DFT results

r2SCAN run on monoclinic InAu₂Sb (Pm, no. 6), uniaxial strain ∥ [010]: +0.75% finished: distance from antimony to the furthest atom in its first coordination sphere = 2.904 Å, average Poisson strain = -0.288 %
r²SCAN+D3(BJ) run on monoclinic BiSbTe₅ (Cm, no. 8), uniaxial strain ∥ [010]: -3% finished: distance from antimony to the furthest atom in its first coordination sphere = 3.475 Å, average Poisson strain = 1.196 %